Calculated properties

r2SCAN+rVV10 predicts that glassy Ta2O5-HfO2-GeO2-SiO2 (molar ratio 44.9:24.6:15.9:14.5) (remark: a learned potential made the glass; this method failed its lab check; its conductivities tend to be low) has an AF thermal conductivity at 600 K of 0.747 W/(m·K).
PBEsol predicts that an Ag atom occupying a Ru lattice site (site 1 of 3) in Ru3Rh2Co7 in P3m1, #156 (16.7% Ag-doped) has a near-Fermi-level density of states (DOS, window half-width ≈ 0.4 eV) of 1.133 states/eV per atom, a spin polarization near the Fermi level of -16.62 %, a total spin moment per cell of 22.95 Bohr magnetons and a max. atomic spin moment ms of 1.857 Bohr magnetons.
PET-MAD-S 1.6 (machine-learned potential) predicts that TaNb2Mo3 in Amm2, #38 has a lowest optical-branch frequency at the BZ center (negative for an imaginary mode) of 103.7 1/cm.
HSE06+SOC predicts that CuGaOS in P21/c has a σ/τ (undoped, best-conducting axis, 900 K) of 0.0030 ×10¹⁸ per Ω m s, an undoped electrical conductivity over relaxation time along the second principal axis at 900 K of 0.0028 ×10¹⁸ per Ω m s and a smallest eigenvalue of the σ/τ tensor at zero doping and 900 K of 0.0026 ×10¹⁸ per Ω m s.